{"compound": "Sr2RhTiO6", "space_group": "Fm-3m", "method": "hybrid DFT (HSE06)", "largest absolute integrated magnetization in any Rh atomic sphere [μ_B]": 0.48}
{"compound": "InHgF3", "space_group": "Pm-3m", "method": "DFT (PBEsol)", "conduction-band effective mass [m_e]": 0.64}